Simulation summary

TiVAg (space group I4/mmm) / r2SCAN / unscreened Drude plasma frequency ħω_p: 3.80 eV / lowest unscreened intraband plasma energy over electric-field directions: 3.39 eV / position of the lowest plasmon resonance: 10.56 eV / −ε$_{1}$/ε$_{2}$ at 633 nm: 0.08 / percentage of solar radiation absorbed by an opaque slab: 38 % / luminous transmittance of a 10 nm thick film: 17 %
Cu$_{2}$RbCs$_{2}$Br$_{6}$ (space group C2/m) / r2SCAN+rVV10 / closest Cu–Br contact distance: 2.32 angstrom / closest Rb–Br contact distance: 3.32 angstrom / closest Cs–Br contact distance: 3.58 angstrom
Al$_{3}$Ag (space group Pmmm) / r2SCAN (remark: without LO-TO splitting) / highest optical phonon frequency at Γ: 307 1/cm
RhCuMo$_{2}$ (space group I4/mmm) / MACE-MPA-0 (machine-learned potential) / G$_{H}$: 79.03 GPa / Young's modulus (Voigt–Reuss–Hill average): 214.2 GPa / elastic constant C$_{11}$: 307.3 GPa / elastic constant C$_{12}$: 249.6 GPa / elastic constant C$_{13}$: 192.7 GPa / elastic constant C$_{33}$: 337.4 GPa
La$_{2}$Ge (space group P-62m) / r2SCAN / n(La 5d) per atom summed over filled states: 2.1 / occupied La 5d band center relative to the Fermi level: -1.49 eV / n(La 4f) per atom summed over filled states: 0.1 / occupied La 4f band center relative to the Fermi level: -1.08 eV / n(Ge 4s) per atom summed over filled states: 1.4 / occupied Ge 4s band center relative to the Fermi level: -7.82 eV
Pd$_{2}$ZrSc (space group P4/mmm) / r2SCAN / G: 29.0 GPa / Young's modulus of elasticity: 81.0 GPa / negative ratio of transverse to axial strain: 0.40 / density: 7.97 g/cm3 / K: 129 GPa / universal anisotropy index A^U: 0.92
AgRb$_{5}$PoO$_{2}$ (space group P4/mmm) / r2SCAN+rVV10 shifted to the HSE06 gap / n(0): 1.87 / ε$_{inf}$: 3.51 / optical constant n at 589 nm: 1.98 / static electronic birefringence: 0.092 / Δn at 589 nm: 0.127 / direct absorption onset at α = 1 μm⁻¹: 2.86 eV
SbAs$_{2}$TeSe$_{2}$ (space group P-3m1) / r2SCAN+D4 / average volume per atom: 26.1 Å^3/atom